DFT results

r2SCAN+U gives Li3NiMnAlMo2O8 (space group C222, no. 21) an average volume per atom of 9.6 Å3/atom.